{"formula": "Co2TeSe3", "sg": "C2/m", "xc": "r2SCAN+rVV10", "real part of the relative permittivity at 633 nm": 2.3, "imaginary part of the dielectric constant at a wavelength of 633 nm": 17}
{"formula": "Zr2SbP", "sg": "P63/mmc", "xc": "HSE06 + SOC", "thermopower of the undoped material at 300 K assuming DOS-proportional scattering [μV K⁻¹]": -9, "thermopower of the undoped material at 600 K assuming DOS-proportional scattering [μV K⁻¹]": -15, "thermopower of the undoped material at 900 K assuming DOS-proportional scattering [μV K⁻¹]": -21}